Crystal, Space group, System, Method, Remark, Result
NaTl₂InF₆, No. 225, -, DFT (r2SCAN), -, theoretical energy gap 4.77 eV
Ni₃In₂Se₂ shandite, -, at 8 GPa, DFT (r2SCAN), without LO-TO splitting, highest optical phonon frequency at Γ 363 cm⁻¹